DFT results

## NaIrS2 in P-3m1
DFT (PBEsol) results
elastic tensor component C13: 40.83 GPa
elastic tensor component C33: 97.01 GPa
elastic tensor component C44: 26.97 GPa
Poisson's ratio νH in the Hill approximation: 0.280
longitudinal wave velocity of the polycrystalline aggregate: 4.496 km/s
transverse acoustic velocity vT in polycrystalline form: 2.486 km/s

## barium metatantalate (BaTa₂O₆) in P3̄1m
DFT (r2SCAN) results
elastic tensor component C13: 51.86 GPa
elastic tensor component C33: 95.55 GPa
elastic tensor component C44: 31.54 GPa
Poisson's ratio νH in the Hill approximation: 0.321
longitudinal wave velocity of the polycrystalline aggregate: 4.639 km/s
transverse acoustic velocity vT in polycrystalline form: 2.382 km/s

## TiVNb₂S₈ in P3̄m1
rVV10 results
elastic tensor component C13: 15.92 GPa
elastic tensor component C33: 52.78 GPa
elastic tensor component C44: 14.44 GPa
largest atomic spin magnetic moment: 1.049 Bohr magnetons
Poisson's ratio νH in the Hill approximation: 0.241